First-principles data

1. FeB-type YPt [Pnma]: DFT (r2SCAN) average Bader volume per Y atom 15.1 Å3, average Bader volume per Pt atom 29.0 Å3
2. Cmcm ZrSi2 (010)/P4_32_12 SiO2 (101) stack, fit 3: r2SCAN+rVV10 (remark: this method failed a lab check: work of separation) W_sep 2.15 J/m2